First-principles data

| formula | method | remark | refractive index (1550 nm) |
|---|---|---|---|
| non-crystalline Se₅₀Ge₂₇S₂₃ | r2SCAN with HSE06's shift | a learned potential made the glass | 2.284 |